Calculated properties

According to r2SCAN meta-GGA, Sc₃RhCu (space group Cmcm) has an electric field gradient V_zz at Rh of 1.19 ×10²¹ V/m², an electric field gradient asymmetry η at the rhodium nucleus of 0.11, an electric field gradient V_zz at Cu of 0.19 ×10²¹ V/m², an electric field gradient asymmetry η at the copper nucleus of 0.36, a Cu NQCC (absolute value) of 0.988 MHz and a highest Cu NQR frequency of 0.505 MHz. At the r2SCAN meta-GGA level, ScTiB₃ (space group Cmcm) shows an electric field gradient V_zz at Sc of 1.24 ×10²¹ V/m², an electric field gradient asymmetry η at the scandium nucleus of 0.14, a Sc NQCC (absolute value) of 6.58 MHz, a highest Sc NQR frequency of 1.41 MHz, an electric field gradient V_zz at Ti of 2.23 ×10²¹ V/m² and an electric field gradient asymmetry η at the titanium nucleus of 0.04. At the r2SCAN meta-GGA level, Ag₃Bi₄O₁₂ (space group Im-3) shows an electric field gradient V_zz at Ag of 1.45 ×10²¹ V/m², an electric field gradient asymmetry η at the silver nucleus of 0.16, an electric field gradient V_zz at Bi of 9.49 ×10²¹ V/m², an electric field gradient asymmetry η at the bismuth nucleus of 0.00, a Bi NQCC (absolute value) of 96.8 MHz and a highest Bi NQR frequency of 16.1 MHz. At the r2SCAN meta-GGA level, MoCo₂Ru (space group P4/mmm) shows an electric field gradient V_zz at Mo of 0.71 ×10²¹ V/m², an electric field gradient asymmetry η at the molybdenum nucleus of 0.00, a Mo NQCC (absolute value) of 0.380 MHz, a highest Mo NQR frequency of 0.114 MHz, an electric field gradient V_zz at Co of -1.11 ×10²¹ V/m² and an electric field gradient asymmetry η at the cobalt nucleus of 0.88.